Compound	Case	Functional	Result
P-1 HfZrO4(101) [baddeleyite (-101)] on I4/mcm BaTe2(112)	-	r2SCAN+rVV10 with HSE06 band edges	valence offset (film less substrate) -3.42 eV; conduction offset (film less substrate) 0.86 eV
rock-salt rubidium hydride	V_{H} center	DD-RSH-CAM	transition level above valence band (+1/0) 3.67 eV; transition level below conduction band (+1/0) 2.06 eV; transition level above valence band (0/-1) 5.20 eV; transition level below conduction band (0/-1) 0.54 eV